[r2SCAN+SOC] Be2CdZn2Te5 [R3m]: unit cell volume (hexagonal axes) = 822.5 Å³, number of atoms in the cell = 30
[PET-OMAD-S (machine-learned potential)] Ti2CSi [Pmmn]: unit cell volume (8 atoms) = 103.0 Å³